DFT results

PBEsol+SOC gives InY₂RbS₄ [P6̄m2, #187] a volume of the conventional unit cell of 203.4 Å³, a number of atoms in the cell of 8 and a volume per atom of 25.42 Å³.
r2SCAN+D4 predicts that W₂NbTaS₈ [Pmm2, #25] has a volume of the conventional unit cell of 228.1 Å³ and a number of formula units Z of 1.
DFT-r2SCAN predicts that HgNi₄Np [F4̄3m, #216] has a volume of the conventional unit cell (24 atoms) of 343.0 Å³.
mBEEF predicts that YCdAl4 [F-43m] has a volume of the conventional unit cell (Z = 4) of 473.7 Å³.